DFT results

trigonal ordered Mg0.5Cd0.5S (P3m1) / r2SCAN / total energy with respect to the P-4m2 structure -0.24 meV/atom